{"formula": "Np₃Os₄Pt₅", "sg": "R3m, no. 160", "xc": "PBE", "maximum atomic magnetic moment μ_max [μB]": 3.43, "magnetic polarization J [T]": 0.50, "abs(P(EF)) [%]": 70, "E(lowest non-FM order) − E(FM) [meV per magnetic atom]": 20}
{"formula": "FeCl₃", "sg": "R-3c, no. 167", "xc": "r2SCAN+U+rVV10", "maximum atomic magnetic moment μ_max [μB]": 4.01, "magnetic polarization J [T]": 0.00, "E(lowest non-FM order) − E(FM) [meV per magnetic atom]": -130, "measured": "FeCl3 (R-3): ordered moment = 4.3 μB (for Fe, 4.2 K)"}
{"formula": "CrIr₂Pt", "sg": "P3₁21, no. 152", "xc": "r2SCAN", "maximum atomic magnetic moment μ_max [μB]": 2.59, "magnetic polarization J [T]": 0.39, "abs(P(EF)) [%]": 47, "E(lowest non-FM order) − E(FM) [meV per magnetic atom]": 80}
{"formula": "UMnPN", "sg": "P4/nmm, no. 129", "xc": "r2SCAN+rVV10", "maximum atomic magnetic moment μ_max [μB]": 3.29, "magnetic polarization J [T]": 0.00, "abs(P(EF)) [%]": 0.0, "E(lowest non-FM order) − E(FM) [meV per magnetic atom]": -61}
{"formula": "MnRhH₂", "sg": "P4/mmm, no. 123", "xc": "r2SCAN", "maximum atomic magnetic moment μ_max [μB]": 3.96, "magnetic polarization J [T]": 0.00, "abs(P(EF)) [%]": 0.0, "E(lowest non-FM order) − E(FM) [meV per magnetic atom]": -138}
{"formula": "LiFe2Si", "sg": "Pmmn", "xc": "r2SCAN", "maximum atomic magnetic moment μ_max [μB]": 2.67, "magnetic polarization J [T]": 0.00, "abs(P(EF)) [%]": 0.0, "E(lowest non-FM order) − E(FM) [meV per magnetic atom]": -56.4}
{"formula": "NiFeO(AsO4)", "sg": "Pnma", "xc": "r2SCAN+U", "maximum atomic magnetic moment μ_max [μB]": 3.89, "magnetic polarization J [T]": 0.00, "E(lowest non-FM order) − E(FM) [meV per magnetic atom]": -61}
{"formula": "KCoO2", "sg": "P41212", "xc": "r2SCAN+U", "maximum atomic magnetic moment μ_max [μB]": 2.70, "magnetic polarization J [T]": 0.00, "E(lowest non-FM order) − E(FM) [meV per magnetic atom]": -238}
{"formula": "AcMn₂Ge₂", "sg": "I4/mmm, no. 139", "xc": "r2SCAN", "maximum atomic magnetic moment μ_max [μB]": 3.76, "magnetic polarization J [T]": 0.00, "abs(P(EF)) [%]": 0.0, "E(lowest non-FM order) − E(FM) [meV per magnetic atom]": -131}
{"formula": "Li₅Cu₂O₄(O₂)₄", "sg": "P2/m, no. 10", "xc": "PBE", "maximum atomic magnetic moment μ_max [μB]": 0.50, "magnetic polarization J [T]": 0.29, "abs(P(EF)) [%]": 97, "E(lowest non-FM order) − E(FM) [meV per magnetic atom]": 15}
{"formula": "CaNbPt", "sg": "F-43m, no. 216", "xc": "r2SCAN", "maximum atomic magnetic moment μ_max [μB]": 1.27, "magnetic polarization J [T]": 0.00, "abs(P(EF)) [%]": 0.0, "E(lowest non-FM order) − E(FM) [meV per magnetic atom]": -40}
{"formula": "Al₃CrO₆", "sg": "R-3, no. 148", "xc": "PBE", "maximum atomic magnetic moment μ_max [μB]": 2.28, "magnetic polarization J [T]": 0.00, "E(lowest non-FM order) − E(FM) [meV per magnetic atom]": -172}
{"formula": "MgCr₄SiB₄", "sg": "Cmmm, no. 65", "xc": "r2SCAN", "maximum atomic magnetic moment μ_max [μB]": 0.94, "magnetic polarization J [T]": 0.00, "abs(P(EF)) [%]": 0.0, "E(lowest non-FM order) − E(FM) [meV per magnetic atom]": -28}
{"formula": "MnFeO₂", "sg": "C2/m, no. 12", "xc": "r2SCAN+U", "maximum atomic magnetic moment μ_max [μB]": 4.24, "magnetic polarization J [T]": 0.00, "E(lowest non-FM order) − E(FM) [meV per magnetic atom]": -59}
{"formula": "Sc₃Ti₂Ga₄", "sg": "P6₃/mcm, no. 193", "xc": "PBE", "maximum atomic magnetic moment μ_max [μB]": 0.79, "magnetic polarization J [T]": 0.18, "abs(P(EF)) [%]": 6, "E(lowest non-FM order) − E(FM) [meV per magnetic atom]": 9}
{"formula": "Dy₂Ni₂As", "sg": "P6₃/mmc, no. 194", "xc": "r2SCAN", "remark": "4f moments left out; the magnetic order is undecided", "maximum atomic magnetic moment μ_max [μB]": 0.42, "magnetic polarization J [T]": 0.08, "abs(P(EF)) [%]": 13, "E(lowest non-FM order) − E(FM) [meV per magnetic atom]": 0.0}
{"formula": "MoClF₂", "sg": "P4₂/mnm, no. 136", "xc": "r2SCAN+U", "maximum atomic magnetic moment μ_max [μB]": 1.74, "magnetic polarization J [T]": 0.00, "E(lowest non-FM order) − E(FM) [meV per magnetic atom]": -25}
{"formula": "Rb₇Fe₂F₁₁", "sg": "C2/c, no. 15", "xc": "r2SCAN+U", "maximum atomic magnetic moment μ_max [μB]": 3.45, "magnetic polarization J [T]": 0.00, "E(lowest non-FM order) − E(FM) [meV per magnetic atom]": -54}
{"formula": "NbFeIr₂", "sg": "P4/mmm, no. 123", "xc": "r2SCAN", "maximum atomic magnetic moment μ_max [μB]": 3.30, "magnetic polarization J [T]": 0.00, "abs(P(EF)) [%]": 0.0, "E(lowest non-FM order) − E(FM) [meV per magnetic atom]": -56}
{"formula": "ZrCl", "sg": "P-3m1, no. 164", "xc": "r2SCAN+rVV10", "remark": "the magnetic order is undecided", "maximum atomic magnetic moment μ_max [μB]": 0.07, "magnetic polarization J [T]": 0.04, "abs(P(EF)) [%]": 39, "E(lowest non-FM order) − E(FM) [meV per magnetic atom]": 3}
{"formula": "NaCrTi₂O₆", "sg": "Cmmm, no. 65", "xc": "r2SCAN+U", "maximum atomic magnetic moment μ_max [μB]": 2.21, "magnetic polarization J [T]": 0.00, "E(lowest non-FM order) − E(FM) [meV per magnetic atom]": -244}
{"formula": "Li₃Cr₂O₅", "sg": "P1, no. 1", "xc": "r2SCAN+U", "maximum atomic magnetic moment μ_max [μB]": 2.36, "magnetic polarization J [T]": 0.00, "E(lowest non-FM order) − E(FM) [meV per magnetic atom]": -6}
{"formula": "Li₆O₃(O₂)₅", "sg": "Pm, no. 6", "xc": "r2SCAN", "remark": "the magnetic order is undecided", "maximum atomic magnetic moment μ_max [μB]": 0.49, "magnetic polarization J [T]": 0.38, "abs(P(EF)) [%]": 100, "E(lowest non-FM order) − E(FM) [meV per magnetic atom]": 1}
{"formula": "Na₂RuTaO₆", "sg": "R3, no. 146", "xc": "r2SCAN", "maximum atomic magnetic moment μ_max [μB]": 1.54, "magnetic polarization J [T]": 0.00, "E(lowest non-FM order) − E(FM) [meV per magnetic atom]": -10}